rVV10 run on CuAgTe4O10 (P-1) finished: cell volume V = 242.1 Å³, number of atoms in the cell = 16, volume per atom = 15.13 Å³
DFT (PBEsol) run on Ga3As2Sb (P3m1) finished: cell volume V (Z = 2) = 295.6 Å³
r2SCAN meta-GGA run on intermetallic Ba2SrIn2 (P-3m1) finished: cell volume V = 214.6 Å³, number of formula units Z = 1, volume per atom = 42.92 Å³
rev-vdW-DF2 run on WTiSSe3 (P3m1) finished: cell volume V = 122.9 Å³, number of formula units Z = 1
DFT (PBE) run on copper lead oxide (Cu2PbO2) (C2/c) finished: cell volume V (20 atoms) = 315.6 Å³
r2SCAN meta-GGA run on KYP2O7 (Cmcm) finished: cell volume V (Z = 4) = 645.9 Å³
r2SCAN meta-GGA run on BaPdCm2O5 (P4/mbm) finished: cell volume V (18 atoms) = 265.5 Å³, volume per atom = 14.75 Å³
r2SCAN meta-GGA run on NiGa2O4 (I4/mmm) finished: cell volume V (Z = 2) = 145.7 Å³, volume per atom = 10.41 Å³
DFT (PBEsol) run on anti-CdI2-type Ta2C finished: cell volume V (3 atoms) = 40.84 Å³
PET-OMAD-S (machine-learned potential) run on Li2TaNbO6 (R-3) finished: cell volume V (hexagonal axes) = 317.0 Å³, number of atoms in the cell = 30, volume per atom = 10.57 Å³
r2SCAN meta-GGA run on rhenium aluminum germanide (ReAlGe) (I4mm) finished: cell volume V (Z = 2) = 85.32 Å³, volume per atom = 14.22 Å³
r²SCAN+rVV10 run on sodium protactinium tantalum oxide (NaPa2TaO8) (C2) finished: cell volume V = 295.0 Å³, number of atoms in the cell = 24, volume per atom = 12.29 Å³
DFT-LDA run on Zr2VB4 (Immm) finished: cell volume V (Z = 2) = 147.5 Å³
DFT (PBEsol) run on intermetallic CoNi2Cu3 (P3m1) finished: cell volume V = 64.88 Å³, number of atoms in the cell = 6
DFT (PBEsol) run on scandium aluminum gallium arsenide (ScAl2Ga3As6) (P31m) finished: cell volume V (Z = 1) = 283.7 Å³
MACE-MPA-0 (machine-learned potential) run on La3Pt2NiZnSn2 (Amm2) finished: cell volume V = 414.5 Å³, number of formula units Z = 2, volume per atom = 23.03 Å³
MACE-MPA-0 (machine-learned potential) run on intermetallic RhPt4Al5 (P4/m) (remark: doubtful: it relaxed to a cell whose proportions differ from the given one's by over 8%) finished: cell volume V (10 atoms) = 143.5 Å³
r²SCAN+D3(BJ) run on KYS2 (R-3m) finished: cell volume V (hexagonal axes, 12 atoms) = 304.7 Å³
r2SCAN meta-GGA run on LiV7O16 (P21/m) finished: cell volume V (48 atoms) = 541.4 Å³
r²SCAN+rVV10 run on cadmium zinc sulfide (Cd6ZnS7) (R3m) finished: cell volume V (hexagonal axes, 42 atoms) = 1016 Å³
WC run on Cs4HFCl2 (Cmmm) finished: cell volume V (Z = 2) = 490.5 Å³
DFT (PBE) run on NdB6 (Pm-3m) (remark: not the ground state) finished: cell volume V = 70.61 Å³, number of atoms in the cell = 7
revTPSS run on CdHgTe2 (P-6m2) finished: cell volume V (4 atoms) = 138.7 Å³, volume per atom = 34.67 Å³
r²SCAN+rVV10 run on C18H13BrN2O (P-1) finished: cell volume V (70 atoms) = 707.7 Å³, volume per atom = 10.11 Å³
r2SCAN meta-GGA run on intermetallic Nb2Os3Sn2 (R3m) finished: cell volume V (hexagonal axes, 21 atoms) = 374.8 Å³
OFR2 run on intermetallic CdRu2Al3 (P4/mmm) finished: cell volume V (Z = 1) = 88.60 Å³, volume per atom = 14.77 Å³
DFT (PBEsol) run on Ag2In (Cmcm) finished: cell volume V (12 atoms) = 219.6 Å³, volume per atom = 18.30 Å³
MACE-MPA-0 (machine-learned potential) run on AlAsO4 (P21) finished: cell volume V (Z = 2) = 204.1 Å³, volume per atom = 17.01 Å³
LDA+SOC run on β-Sn finished: cell volume V = 104.6 Å³, number of atoms in the cell = 4, volume per atom = 26.15 Å³
DFT (PBEsol) run on intermetallic AgAuCuZn (Pmmm) finished: cell volume V (4 atoms) = 58.57 Å³
DFT-LDA run on tetradymite Bi2Te2S finished: cell volume V (hexagonal axes) = 453.2 Å³, number of formula units Z = 3
MEAM (force field) run on intermetallic NiAl4 (I4/m) finished: cell volume V = 143.8 Å³, number of formula units Z = 2, volume per atom = 14.38 Å³